Computed values

hybrid DFT (HSE06) predicts that monoclinic Ti$_{4}$Co$_{7}$Ni (P2/m, #10) (remark: doubtful: the cell and its end members may not have kept one structure) has a mixing energy relative to TiCo$_{2}$ and TiNi$_{2}$ in the Fd$\bar{3}$m structure of 0.051 meV/atom.

hybrid DFT (HSE06) predicts that monoclinic MgBe$_{3}$Ge$_{4}$P$_{8}$ (C2, #5) (-2.25% biaxial strain in the (001) plane, other dimensions held) has a theoretical band gap E$_{g}$ of 1.6 eV.

DFT (r2SCAN) predicts that YAG (Y3Al5O12) (Ia-3d) has a Fröhlich coupling constant α for electrons of 2.92, a binding energy of the electron polaron of 235 meV, a conduction-band polaron mass of 2.0 mₑ, a valence-band Fröhlich constant of 4.18, a polaron binding energy E$_{p}$ (holes) of 344 meV and a polaron-renormalised hole mass of 7.1 mₑ.

r2SCAN+rVV10 gives orthorhombic Ba$_{2}$CaBi$_{2}$ (Ibam, #72) an elastic stiffness C11 of 31.9 GPa, an elastic stiffness C12 of 27.4 GPa, an elastic stiffness C13 of 17.8 GPa, an elastic stiffness C22 of 54.5 GPa, an elastic stiffness C23 of 11.9 GPa and an elastic stiffness C33 of 49.9 GPa.

PET-OMat-S (machine-learned potential) gives hexagonal PdIr$_{3}$Ge$_{2}$ (P$\bar{6}$m2, #187) an elastic modulus C$_{11}$ of 259.4 GPa, an elastic modulus C$_{12}$ of 329.3 GPa, an elastic modulus C$_{13}$ of 134.2 GPa, an elastic modulus C$_{33}$ of 350.1 GPa and an elastic modulus C$_{44}$ of 55.76 GPa.

DFT (r2SCAN) predicts that orthorhombic NiRhIr$_{2}$ (Pmm2, #25) has a mean Bader basin volume V$_{Bader}$ of Ni of 10.0 Å3, a mean Bader basin volume V$_{Bader}$ of Rh of 13.5 Å3 and a mean Bader basin volume V$_{Bader}$ of Ir of 14.7 Å3.

DFT (r2SCAN) gives Cr3Si-type V$_{3}$Pt (-3% uniaxial strain along [111], other dimensions held) a near-Fermi-level density of states (DOS, window half-width ≈ 0.2 eV) of 1.315 states/eV per atom and a longitudinal stress in uniaxial tension (+) or compression (−) of -11.55 GPa.

DFT-PBEsol predicts that orthorhombic Ca$_{2}$Rh$_{3}$Co$_{2}$B$_{4}$ (Fmmm, #69) has a volume of 12 Å^3/atom.